NiAl<sub>3</sub> (nickel trialuminide) (Pmmm, No. 47)
functional: PET-OMAD-S (machine-learned potential)
unit cell volume (4 atoms): 55.04 Å³
volume per atom: 13.76 Å³

MgTa<sub>2</sub>O<sub>6</sub> (magnesium tantalate) (P4<sub>2</sub>/mnm, No. 136)
functional: HSE06
unit cell volume: 204.8 Å³
number of atoms in the cell: 18

K<sub>3</sub>Te<sub>2</sub>Se (P-62m, No. 189)
functional: r2SCAN+rVV10
unit cell volume: 469.6 Å³
number of formula units Z: 2

AlScGa<sub>2</sub>O<sub>6</sub> (C2/m, No. 12)
functional: GGA-PBEsol
unit cell volume (20 atoms): 202.4 Å³
volume per atom: 10.12 Å³

IrSe<sub>2</sub> (iridium diselenide) (Pnma, No. 62)
functional: B3LYP
unit cell volume: 494.9 Å³
number of atoms in the cell: 24
volume per atom: 20.62 Å³

Sn<sub>2</sub>SrTe<sub>3</sub> (P-3m1, No. 164)
functional: OFR2
unit cell volume: 199.3 Å³
number of formula units Z: 1

Bi<sub>2</sub>Sc<sub>3</sub>Se (Immm, No. 71)
functional: r²SCAN
unit cell volume: 298.3 Å³
number of atoms in the cell: 12

HgCdSe<sub>2</sub> (P3m1, No. 156)
functional: GGA-PBE
unit cell volume: 121.4 Å³
number of formula units Z: 1
volume per atom: 30.36 Å³

Al<sub>4</sub>Ni<sub>2</sub>CoTi (P4/mmm, No. 123)
functional: MS-B86bl
unit cell volume: 103.2 Å³
number of formula units Z: 1

Hf<sub>2</sub>NbV<sub>3</sub>N<sub>6</sub> (P3m1, No. 156)
functional: MACE-MPA-0 (machine-learned potential)
unit cell volume: 122.0 Å³
number of atoms in the cell: 12

Ni<sub>2</sub>ThSi<sub>2</sub> (I4/mmm, No. 139)
functional: GGA-PBE
unit cell volume: 159.8 Å³
number of formula units Z: 2

Rh<sub>3</sub>Th<sub>7</sub> (P6<sub>3</sub>mc, No. 186)
functional: r2SCANh
unit cell volume (20 atoms): 543.6 Å³

Co<sub>4</sub>La<sub>2</sub>Ba<sub>2</sub>O<sub>11</sub> (Cmmm, No. 65)
functional: r²SCAN
unit cell volume (Z = 2): 483.7 Å³

CsCl-type MgSc
functional: r²SCAN
unit cell volume: 46.48 Å³
number of atoms in the cell: 2
volume per atom: 23.24 Å³

InAu<sub>6</sub>Sm (Fm-3m, No. 225)
functional: r²SCAN
unit cell volume: 627.8 Å³
number of atoms in the cell: 32

CdCs<sub>3</sub>H<sub>5</sub> (I4/mcm, No. 140)
functional: r2SCAN+rVV10
unit cell volume (36 atoms): 854.6 Å³

Zn<sub>9</sub>SnMg<sub>2</sub>O<sub>12</sub> (P31m, No. 157)
functional: GGA-PBEsol
unit cell volume (24 atoms): 296.0 Å³

Tb4ZnSi3 (Pmm2)
functional: r²SCAN
unit cell volume: 179.6 Å³
number of atoms in the cell: 8

SnTe<sub>2</sub> (tin ditelluride) (P6<sub>3</sub>mc, No. 186)
functional: r2SCAN+D3(BJ)
unit cell volume (6 atoms): 190.3 Å³
volume per atom: 31.72 Å³

Sr<sub>2</sub>KAsI<sub>2</sub> (P-6m2, No. 187)
functional: GGA-PBE
unit cell volume (Z = 1): 236.7 Å³
volume per atom: 39.45 Å³

Pb<sub>8</sub>S<sub>6</sub>SeTe (R-3m, No. 166)
functional: PET-OMAD-S (machine-learned potential)
unit cell volume (hexagonal axes): 1294 Å³
number of formula units Z: 3

Al<sub>7</sub>AuSr<sub>2</sub> (P-4m2, No. 115)
functional: MACE-MPA-0 (machine-learned potential)
unit cell volume (10 atoms): 217.8 Å³
volume per atom: 21.78 Å³

Ti (Fddd)
functional: GGA-PBEsol
unit cell volume (8 atoms): 132.1 Å³

LuBa<sub>2</sub>PO<sub>6</sub> (Fm-3m, No. 225)
functional: r²SCAN
unit cell volume: 505.3 Å³
number of formula units Z: 4